{"compound": "O66.67Si33.33 glass", "system": "platinum interstitial defect", "method": "HSE06", "remark": "this method failed its lab check; a learned potential made the glass; HSE06 spreads holes too much in silica", "standard deviation over sites of the transition level above valence band (+2/+1) [eV]": 0.19, "standard deviation over sites of the transition level above valence band (+1/0) [eV]": 0.16, "standard deviation over sites of the transition level above valence band (0/-1) [eV]": 0.45}
{"compound": "Ba2AlSn2", "space_group": "C2/m", "method": "r2SCAN", "theoretical band gap [eV]": 0.00}
{"compound": "TiIrPdGa", "space_group": "I-4m2", "method": "r2SCAN", "states at the Fermi level [per eV per atom]": 0.15}
{"compound": "Ni5Si", "space_group": "P-62m", "system": "Mn substituting for Ni (next to 9 Ni and 3 Si), 1 in 30", "method": "PBEsol", "substitution energy [eV]": 0.17}